{"compound": "zircon-type ZrSiO4", "system": "aluminum incorporated on the silicon sublattice", "method": "HSE06", "net spin moment at charge +1 [μ_B]": 2, "net spin moment at charge 0 [μ_B]": 1, "net spin moment at charge -1 [μ_B]": 0}
{"compound": "HfZrO4", "space_group": "Pc", "system": "Al on Zr's site next to Ti on Hf's site, an ordered alloy", "method": "HSE06", "remark": "the host may rearrange around Al_Zr–Ti_Hf(+2); another spin is within 0.1 eV", "net spin moment at charge +2 [μ_B]": 3}
{"compound": "alpha-quartz silicon(IV) oxide", "space_group": "P3_221, trigonal", "system": "boron incorporated on the silicon sublattice complexed with a fluorine interstitial", "method": "HSE06", "remark": "B_Si–F_i(-2) is lower with its parts further apart; B_Si–F_i can rearrange into a lower defect", "net spin moment at charge -2 [μ_B]": 0}
{"compound": "sapphire (aluminum(III) oxide)", "system": "carbon incorporated on the aluminum sublattice complexed with an aluminum monovacancy", "method": "HSE06", "remark": "another spin is within 0.1 eV", "net spin moment at charge +3 [μ_B]": 5, "net spin moment at charge +2 [μ_B]": 4, "net spin moment at charge +1 [μ_B]": 1, "net spin moment at charge 0 [μ_B]": 2}